Computed values

Calculations on Ga$_2$In$_3$P$_2$Sb$_3$ in No. 160 (-1% strain applied along the [0001] axis) with r²SCAN yield a lowest ω$_{opt}$(Γ) (< 0 if imaginary) of 28.89 cm-1.
With r2SCAN+rVV10, we obtain for BeLi$_2$I$_4$ in No. 121 an E$_{hull}$ of 12 meV/atom, a cohesive energy of 2.90 eV/atom, a ρ of 3.83 g cm⁻³ and a spin-orbit-corrected formation energy per atom of -1.030 eV/atom.
With r²SCAN, we obtain for Re$_4$YP$_2$ in No. 136 a V/N of 15.5 Å3/atom.
Calculations on SrMgO2 in Pnma with r²SCAN yield an rms atomic displacement of strontium per Cartesian direction at 298 K of 0.077 Å, an rms atomic displacement of magnesium per Cartesian direction at 298 K of 0.075 Å and an rms atomic displacement of oxygen per Cartesian direction at 298 K of 0.085 Å.
Calculations on CuCaF$_5$ in No. 15 with r²SCAN yield a V/N of 13.8 Å3/atom.
With HISS+SOC, we obtain for α-Bi$_2$SeO$_5$ in No. 39 a calculated smallest direct gap of 4.276 eV.
With r²SCAN, we obtain for Mo$_5$W in No. 12 a density of states N(E) averaged over approximately E$_F$ ± 0.2 eV of 0.531 states/eV per atom.
Calculations on electrons in In$_2$S in No. 157 with HSE06 + spin-orbit coupling yield a S (300 K, doping 1e+18 cm⁻³) of 62 μV K⁻¹, a S (300 K, doping 1e+19 cm⁻³) of 62 μV K⁻¹, a S (300 K, doping 1e+20 cm⁻³) of 48 μV K⁻¹ and a S (300 K, doping 1e+21 cm⁻³) of -38 μV K⁻¹.
With r2SCAN+rVV10, we obtain for Y$_3$GeTe$_2$ in No. 15 an Y 4d PDOS at E$_F$ (states/eV/Y atom) of 0.52, a Ge 4s PDOS at E$_F$ (states/eV/Ge atom) of 0.003, a Ge 4p PDOS at E$_F$ (states/eV/Ge atom) of 0.095, a Te 5s PDOS at E$_F$ (states/eV/Te atom) of 0.003 and a Te 5p PDOS at E$_F$ (states/eV/Te atom) of 0.056.
With GFN1-xTB (tight binding), we obtain for MoNb$_3$S$_8$ in No. 160 (under biaxial strain of -3% in the (0001) plane) (remark: doubtful: it relaxed to a cell whose proportions differ from the given one's by over 8%) a V/N of 15.3 Å3/atom.
With r²SCAN, we obtain for AgYCaSe$_3$ in No. 11 a principal EFG component V$_{zz}$ at the Y site of -1.46 ×10²¹ V/m² and an Y quadrupolar asymmetry parameter η$_Q$ of 0.75.
With HSE06 + spin-orbit coupling, we obtain for holes in CuNa$_2$As in No. 63 a maximum power factor divided by relaxation time at 300 K of 11 ×10¹⁰ W/(m K² s), a maximum power factor divided by relaxation time at 600 K of 29 ×10¹⁰ W/(m K² s) and a maximum power factor divided by relaxation time at 900 K of 48 ×10¹⁰ W/(m K² s).
Calculations on holes in SnGe$_3$O$_8$ in No. 71 with r2SCAN + spin-orbit coupling yield a S (600 K, doping 1e+18 cm⁻³) of 633 μV K⁻¹, a S (600 K, doping 1e+19 cm⁻³) of 435 μV K⁻¹, a S (600 K, doping 1e+20 cm⁻³) of 243 μV K⁻¹ and a S (600 K, doping 1e+21 cm⁻³) of 93 μV K⁻¹.
Calculations on Sn$_3$CuNb$_5$ in No. 193 with r²SCAN yield a Nb 4d PDOS at E$_F$ (states/eV/Nb atom) of 0.77, a Cu 3d PDOS at E$_F$ (states/eV/Cu atom) of 0.18, a Sn 5s PDOS at E$_F$ (states/eV/Sn atom) of 0.010 and a Sn 5p PDOS at E$_F$ (states/eV/Sn atom) of 0.077.
With r2SCAN+rVV10, we obtain for Np$_2$AcRb$_3$Te$_6$ in No. 12 a magnetic moment per atom of 0.67 μ_B/atom.
Calculations on GaN with an a-Sc$_{0.7}$B$_{0.3}$O$_{0.91}$N$_{0.39}$ overlayer with r²SCAN (remark: a learned potential made the glass) yield a volumetric mass density of the gate dielectric of 3.156 g cm⁻³ and an ion-clamped dielectric constant of the insulator of 4.206.
Calculations on FeMn$_3$Ti$_4$ in No. 123 (under biaxial strain of +2% in the (100) plane) with r²SCAN yield a V/N of 13.3 Å3/atom.
With LDA, we obtain for SnInAl$_2$Cu$_2$Sc$_2$ in No. 65 a calculated E$_{gap}$ of 0.00 eV.
Calculations on the Sn$_{Bi}$ defect in Bi$_2$NdO$_4$I in No. 123 (at the chemical potential limit most favorable to the defect) with r2SCAN with HSE06 band edges yield a ΔE$_f$(q = +1) with the Fermi energy at the VBM of 0.79 eV, a ΔE$_f$(q = 0) with the Fermi energy at the VBM of 1.77 eV and a ΔE$_f$(q = -1) with the Fermi energy at the VBM of 3.04 eV.
Calculations on AsCu$_3$ in No. 221 with GGA-PBEsol yield a K$_0$ of 142 GPa.
Calculations on Fm-3m NbN(100) on Pa-3 SrN2O6(100) with r2SCAN+rVV10 yield a smallest cross-interface atomic separation of 1.74 Å and an interface dipole Δ of -1.40 eV.
With r²SCAN, we obtain for Ga$_2$BaGe$_2$O$_8$ in No. 14 an rms atomic displacement of barium per Cartesian direction at 298 K of 0.098 Å, an rms atomic displacement of gallium per Cartesian direction at 298 K of 0.085 Å, an rms atomic displacement of germanium per Cartesian direction at 298 K of 0.082 Å and an rms atomic displacement of oxygen per Cartesian direction at 298 K of 0.113 Å.
With r²SCAN, we obtain for Rh$_2$NbMg in No. 139 a rigidity modulus of 73.5 GPa, an elastic modulus (E) of 196 GPa, a Poisson coefficient of 0.33, a ρ of 8.77 g cm⁻³, a B of 192 GPa and a universal anisotropic index of 0.61.
Calculations on Mg$_2$ScY in No. 123 with r²SCAN yield a spectral reflectance R(λ) at 450 nm of 57 %, a spectral reflectance R(λ) at 550 nm of 53 %, a spectral reflectance R(λ) at 633 nm of 56 % and a spectral reflectance R(λ) at 650 nm of 56 %.
Calculations on AgTl$_5$I$_6$ in No. 12 with r2SCAN+rVV10 yield an E$_{hull}$ of 43 meV/atom, a cohesive energy of 2.59 eV/atom, a ρ of 6.71 g cm⁻³ and a spin-orbit-corrected formation energy per atom of -0.544 eV/atom.
Calculations on La2YNi in P4mm with PET-OMat-S (machine-learned potential) yield a V/N of 28.2 Å3/atom.
With r²SCAN, we obtain for P$_{Si}$-H$_{i}$ in β-Si$_3$N$_4$ (remark: some electrons of P_Si–H_i(-4) may be the host's own; P_Si–H_i(-4) may not be converged) a metastable E(−3/−4) - E$_{VBM}$ of 4.27 eV.
With rVV10, we obtain for AgHSe in No. 39 a calculated smallest direct gap of 1.564 eV.
Calculations on FeBaH$_2$P$_3$O$_{11}$ in No. 1 with HSE06 yield a calculated E$_{gap}$ of 3.95 eV.
Calculations on an Er-on-C substitution in 4H-SiC (site 2a at 0 0 0.19) with r2SCAN with HSE06 band edges (remark: further charges may be stable) yield a 0–0 transition energy for hole capture starting from charge state -1 of 2.58 eV, a relaxation energy E$_{rel}$ (hole capture, initial charge -1) of 0.32 eV, an avg. phonon energy (h⁺ capture at q = -1) of 66 meV, a classical activation barrier to radiationless hole capture at a centre of charge -1 of 4.04 eV, a free-to-bound emission peak (radiative hole capture, initial q = -1) of 2.26 eV and a 300 K emission peak width (FWHM) for capture of a VBM hole by the -1 charge state of 0.37 eV.
Calculations on CuAgCl$_6$ in No. 2 with HSE06 yield a calculated E$_{gap}$ of 1.61 eV.
With HSE06, we obtain for the Al$_{Zn}$ defect in ZnCd$_2$S$_3$ in No. 44 an E(+1/0) - E$_{VBM}$ of 2.34 eV and an E$_{CBM}$ - E(+1/0) of 0.03 eV.